First-principles data

Task: estimate the PBE result for NdSmLu2O6 (P21/m) (remark: 4f moments left out).
Answer: total magnetization 0.00 μB per formula unit

Q: What does r2SCAN+rVV10 give for LuCo3 (R-3m)?
A: The total magnetic moment per formula unit is 4.22 μB.

Q: What does r2SCAN0 give for Ba16O15S (Im-3m)?
A: The total spin moment is 0.00 μB/formula unit.

Task: estimate the r2SCAN+rVV10 result for YTe2 (Immm).
Answer: net magnetic moment 0.00 μB per formula unit

Q: What does r2SCAN give for TcAl2 (No. 180)?
A: The net magnetic moment is 0.00 μB/formula unit.

Q: What does r2SCAN+rVV10 give for Ag18Bi5WSe18 (No. 1)?
A: The total magnetization is 1.00 μB per formula unit.

Task: estimate the PBEsol result for nickel germanate (Ni2GeO4) (No. 227) (remark: other calculations of this phase find no net moment).
Answer: magnetic moment 4.00 μB per formula unit

Task: estimate the r2SCAN result for Ca3MgTe4 (No. 166).
Answer: magnetic moment 0.00 μB per formula unit

Task: estimate the r2SCAN+U result for AgMn2Cl6 (P-31m).
Answer: magnetic moment 9.0 μB/formula unit

Q: What does r2SCANh give for orthorhombic bismuth metasilicate (No. 36)?
A: The total spin moment per formula unit is 0.00 μB.

Task: estimate the vdW-DF-C09 result for Ni2Pd4Co3In3 (No. 156) (remark: another spin order may be lower).
Answer: total spin moment 5.18 μB/formula unit

Task: estimate the r2SCAN result for Pd8Au (No. 139).
Answer: magnetic moment per formula unit 2.47 μB